r2SCAN, for the best-conducting or the mean polarisation gives MgCuSn in P6̄m2 (remark: above a zero of ε1 at 1.05 eV that is too damped to count) an energy of the first plasmon for the polarisation of highest conductivity or averaged over polarisations of 13.72 eV.